DFT results

crystal	space group	theory	average imaginary part of the interband relative permittivity (800–2500 nm)
CrMnCuAu	I4̄m2, #119	r2SCAN	16
Ba₂SbAs₂	P4/mbm, #127	r2SCAN+rVV10	21
Hf₃Ru₂Cu	P4/mmm, #123	r2SCAN	26
YbZnGaAl₂	I4mm, #107	r2SCAN	41
YNiCu₂Ga₄	R3̄m, #166	r2SCAN	27
NbZn₃Ga₃	R3̄m, #166	r2SCAN	20
La₂NiIrB₂N₂	P4̄m2, #115	r2SCAN	15
Au₄InAl	C2/m, #12	r2SCAN	38
CaIr₂GaAs	P4/nmm, #129	r2SCAN	30
Y₅TaRu₆	Immm, #71	r2SCAN	19
AgTi3Se6	R-3	r2SCAN	12
Dy₂ReC₂	Pnma, #62	r2SCAN	19
Y3MgIn4Te8	R-3m	r2SCAN+rVV10	2.5
LaAuSn	P6₃/mmc, #194	r2SCAN	31
Y2GaP	Cmcm	r2SCAN	8.7
Pd₄AuIn	C2/m, #12	r2SCAN	25
Ba4AgAuO	Cmcm	r2SCAN	21
HfZrFe₂	P4/mmm, #123	r2SCAN	36
Ti3Rh4Cu	R-3m	r2SCAN	34
Hf₁₁Ga₁₀	I4/mmm, #139	r2SCAN	38
Hf₂MnSi₂	P4/mbm, #127	r2SCAN	31
Gd₂Co₂Hg	Cmmm, #65	r2SCAN	33
ZrPd₆Zn	P4/mmm, #123	r2SCAN	24
BaTiRhP2	I-4m2	r2SCAN	16